Simulation summary

| formula | space group | theory | calculated band gap with spin-orbit coupling [eV] |
|---|---|---|---|
| Sc₄GeTe₃ | I4/mmm | DFT-HSE06 | 0.00 |